r2SCAN+U gives cerium plutonium oxide (CePuO5) [C2/c] a mean Bader basin volume (Ce) of 16.4 Å³, a mean Bader basin volume (Pu) of 14.3 Å³ and a mean Bader basin volume (O) of 16.3 Å³.

r²SCAN predicts that barium palladium phosphide (Ba2Pd3P3) [Immm] has a mean Bader basin volume (Ba) of 23.8 Å³, a mean Bader basin volume (Pd) of 19.8 Å³ and a mean Bader basin volume (P) of 19.8 Å³.

r²SCAN gives sodium silver uranium sulfide (Na3AgU2S6) [C2/m] a mean Bader basin volume (Na) of 9.4 Å³, a mean Bader basin volume (Ag) of 20.2 Å³, a mean Bader basin volume (U) of 19.4 Å³ and a mean Bader basin volume (S) of 30.9 Å³.

r²SCAN predicts that Nb8O3(PO4)(P2O7)7 [P1] has a mean Bader basin volume (Nb) of 9.7 Å³, a mean Bader basin volume (P) of 2.8 Å³ and a mean Bader basin volume (O) of 16.6 Å³.

r2SCAN+rVV10 gives lanthanum rhodium telluride (La5RhTe4) [I4/mmm] a mean Bader basin volume (La) of 24.5 Å³, a mean Bader basin volume (Rh) of 35.1 Å³ and a mean Bader basin volume (Te) of 41.9 Å³.

r²SCAN gives terbium platinum antimonide (TbPtSb) [F-43m] a mean Bader basin volume (Tb) of 17.1 Å³, a mean Bader basin volume (Pt) of 26.0 Å³ and a mean Bader basin volume (Sb) of 28.5 Å³.

r²SCAN predicts that sodium lithium zinc hydride (Na3LiZn2H8) [P-3m1] has a mean Bader basin volume (Na) of 9.7 Å³, a mean Bader basin volume (Li) of 3.6 Å³, a mean Bader basin volume (Zn) of 16.2 Å³ and a mean Bader basin volume (H) of 11.7 Å³.

r²SCAN gives Sc8C3P2 [C2/m] a mean Bader basin volume (Sc) of 13.4 Å³, a mean Bader basin volume (C) of 20.6 Å³ and a mean Bader basin volume (P) of 36.7 Å³.

r²SCAN predicts that NaLi2YBi2 intermetallic [P-3m1] has a mean Bader basin volume (Na) of 9.7 Å³, a mean Bader basin volume (Li) of 4.0 Å³, a mean Bader basin volume (Y) of 18.6 Å³ and a mean Bader basin volume (Bi) of 54.5 Å³.

r2SCAN+rVV10 predicts that scandium tin bismuth telluride (Sc6SnBi2Te3) [C2/m] has a mean Bader basin volume (Sc) of 12.6 Å³, a mean Bader basin volume (Sn) of 38.5 Å³, a mean Bader basin volume (Bi) of 39.6 Å³ and a mean Bader basin volume (Te) of 38.8 Å³.

r²SCAN predicts that copper manganese iron sulfide (CuMnFeS4) [P4_122] has a mean Bader basin volume (Cu) of 13.3 Å³, a mean Bader basin volume (Mn) of 9.2 Å³, a mean Bader basin volume (Fe) of 9.8 Å³ and a mean Bader basin volume (S) of 21.8 Å³.

r²SCAN predicts that MgNi2Al9 intermetallic [I4_1/amd] has a mean Bader basin volume (Mg) of 8.0 Å³, a mean Bader basin volume (Ni) of 25.4 Å³ and a mean Bader basin volume (Al) of 14.3 Å³.

r2SCAN+rVV10 predicts that yttrium copper telluride (Y6CuTe2) [P-62m] has a mean Bader basin volume (Y) of 22.0 Å³, a mean Bader basin volume (Cu) of 30.9 Å³ and a mean Bader basin volume (Te) of 39.3 Å³.

r²SCAN predicts that calcium rhodium silicide (Ca2Rh3Si5) [C2/c] has a mean Bader basin volume (Ca) of 12.4 Å³, a mean Bader basin volume (Rh) of 20.5 Å³ and a mean Bader basin volume (Si) of 15.6 Å³.

r²SCAN gives La6CoRu2Au intermetallic [R3] a mean Bader basin volume (La) of 28.7 Å³, a mean Bader basin volume (Co) of 24.7 Å³, a mean Bader basin volume (Ru) of 31.4 Å³ and a mean Bader basin volume (Au) of 34.1 Å³.

r²SCAN predicts that potassium palladium hafnium fluoride (KPdHfF7) [Pnna] has a mean Bader basin volume (K) of 19.6 Å³, a mean Bader basin volume (Pd) of 14.9 Å³, a mean Bader basin volume (Hf) of 9.5 Å³ and a mean Bader basin volume (F) of 14.2 Å³.